First-principles data

r2SCAN+U run on orthorhombic WOF3 (No. 19) finished: Pugh ratio (K/G) = 1.39, speed of longitudinal sound waves = 3.34 km/s, transverse wave speed c_T = 2.03 km/s, average sound velocity = 2.24 km/s, Debye temperature = 283 K, minimum lattice thermal conductivity κ_min = 0.74 W m⁻¹ K⁻¹
HSE06 hybrid DFT run on monoclinic cesium tetrafluoroantimonate (No. 5) finished: CBM effective mass = 1.23 m_0
HSE06 hybrid DFT run on tetragonal Au2F (No. 129) finished: calculated bandgap = 0.0 eV
MEAM (force field) run on orthorhombic Pt3Mo (No. 59), -0.8% (100) biaxial strain finished: lowest q = 0 optical phonon frequency ν_opt (minus sign if imaginary) = 59.40 cm⁻¹
r2SCAN + SOC run on VCoB (P-62m) finished: orbital moment per V atom (M ∥ c) = 0.002 μB, V orbital moment for magnetization along the a axis = 0.002 μB, Co orbital moment for magnetization along the a axis = 0.030 μB
r2SCAN meta-GGA run on TmNi10Si2 (P4/nmm) finished: EFG V_zz (Si) = -3.07 ×10²¹ V/m², asymmetry parameter η of the Si EFG tensor = 0.60
r2SCAN meta-GGA run on LaPtGa2Al4 (P4/mmm) finished: rigidity modulus = 63.4 GPa, Young's modulus (Y) = 157 GPa, ν = 0.24, volumetric mass density = 6.39 g/cm³, inverse volume compressibility = 101 GPa, universal anisotropy index (5G_V/G_R + K_V/K_R − 6) = 0.14
TASK run on Co6CAs2 (P-31m), at 10 GPa finished: calculated bandgap = 0.0 eV
r2SCAN meta-GGA run on Rh4IrIn5 (P4/mmm) finished: K_0 = 177 GPa
r2SCAN meta-GGA run on orthorhombic Pu2CoNaN4 (No. 63) finished: formation energy = -0.8 eV atom⁻¹
r2SCAN+rVV10 run on triclinic MnP2S8 (No. 2) finished: rigidity modulus = 15.6 GPa, Young's modulus (Y) = 38.1 GPa, ν = 0.22, volumetric mass density = 2.56 g/cm³, inverse volume compressibility = 16.3 GPa, universal anisotropy index (5G_V/G_R + K_V/K_R − 6) = 4.5
BLYP run on wolframite-type magnesium tungsten oxide (No. 13) finished: shear modulus (isotropic average) = 49.7 GPa, effective isotropic Young modulus Y = 132 GPa, Poisson's ratio (polycrystalline average) = 0.325, elastic modulus C11 = 203 GPa, elastic modulus C12 = 78.2 GPa, elastic modulus C13 = 85.0 GPa
r2SCAN meta-GGA run on tetragonal Sn2AuBaGe (No. 107), Sn-119 Moessbauer spectrometry finished: Sn Mössbauer isomer shift with respect to CaSnO3 or SnO2 = 2.34 mm/s, nuclear quadrupole splitting of Sn = 1.22 mm/s, EFG V_zz (Sn) = -13.3 ×10²¹ V/m², asymmetry parameter η of the Sn EFG tensor = 0.83
r2SCAN+rVV10 run on trigonal Pu2InCl6 (No. 162) finished: electron effective mass in the ab plane = 21 m_0
r2SCAN shifted to the HSE06 gap run on Na2Si2O5 (Pna21) finished: index of refraction along a at a wavelength of 589 nm = 1.51, refractive index at 589 nm for light polarized along b = 1.53, n_c(589 nm) = 1.51; vs measured: Na2Si2O5 (amorphous): refractive index 1.507 (at 589 nm)
r2SCAN meta-GGA run on orthorhombic AlGa2La6 (No. 71) finished: average net Bader charge per La atom = 0.83 e, average net Bader charge per Ga atom = -1.57 e, average net Bader charge per Al atom = -1.84 e